First-principles data

orthorhombic La2 Pd1 Rh2 Sn3 (Amm2, orthorhombic) by PET-MAD-S 1.6 (machine-learned potential) -> unit cell volume (16 atoms) 374.2 Å³
monoclinic Ga8 S5 Se3 (Cm, monoclinic) by PET-MAD-S 1.6+D3(BJ) (machine-learned potential) -> cell volume 719.5 Å³, number of formula units Z 2, volume per atom 22.48 Å³
Al5As2Sb3 (R-3m) by HSE12 -> conventional cell volume (hexagonal axes) 630.0 Å³, number of formula units Z 3, volume per atom 21.00 Å³
trigonal Hf1 Pt1 Se6 Ti1 (P3m1, trigonal) by PBE+D3(BJ) -> unit cell volume 196.8 Å³, number of atoms in the cell 9, volume per atom 21.86 Å³